formula, space group, method, result
CuAlTeSe, Cc, r2SCAN+SOC, depth of the split-off band below the valence-band maximum 0.28 eV; energy separation of the spin-split valence bands 2 meV; VB spin-splitting coefficient α 0.20 eV Å; spin-orbit-induced spin splitting in the conduction band 1 meV; CB spin-splitting coefficient α 0.23 eV Å
K4Na2Pd(HIO6)2·8H2O, P-1, r2SCAN+SOC, depth of the split-off band below the valence-band maximum 0.31 eV; energy separation of the spin-split valence bands 0.00 meV; VB spin-splitting coefficient α 0.00 eV Å; spin-orbit-induced spin splitting in the conduction band 0.00 meV; CB spin-splitting coefficient α 0.00 eV Å
Mg3HgS4, P-43m, r2SCAN+SOC, depth of the split-off band below the valence-band maximum 0.069 eV; energy separation of the spin-split valence bands 0.00 meV; spin-orbit-induced spin splitting in the conduction band 0.00 meV
Ca5SeS4, C2/m, r2SCAN+SOC, depth of the split-off band below the valence-band maximum 0.18 eV; energy separation of the spin-split valence bands 0.00 meV; VB spin-splitting coefficient α 0.00 eV Å; spin-orbit-induced spin splitting in the conduction band 0.00 meV; CB spin-splitting coefficient α 0.00 eV Å
CuCo4AlSe8, F-43m, r2SCAN+SOC, depth of the split-off band below the valence-band maximum 0.38 eV; energy separation of the spin-split valence bands 0.00 meV; spin-orbit-induced spin splitting in the conduction band 0.00 meV
Cu4TiTe4, I-42m, r2SCAN+SOC, depth of the split-off band below the valence-band maximum 0.16 eV; energy separation of the spin-split valence bands 150 meV; VB spin-splitting coefficient α 1.3 eV Å; spin-orbit-induced spin splitting in the conduction band 12 meV
Ag2CdSiTe4, I-42m, r2SCAN+SOC, depth of the split-off band below the valence-band maximum 0.62 eV; energy separation of the spin-split valence bands 2 meV; VB spin-splitting coefficient α 0.23 eV Å; spin-orbit-induced spin splitting in the conduction band 0.00 meV; CB spin-splitting coefficient α 0.08 eV Å
Ca3SnF2, Cmcm, r2SCAN+SOC, depth of the split-off band below the valence-band maximum 0.30 eV; energy separation of the spin-split valence bands 0.00 meV; VB spin-splitting coefficient α 0.00 eV Å; spin-orbit-induced spin splitting in the conduction band 0.00 meV; CB spin-splitting coefficient α 0.00 eV Å